According to DFT-r2SCAN, Zr3AsN3 (P6_3/mcm) has a net moment per formula unit of 0.00 μB.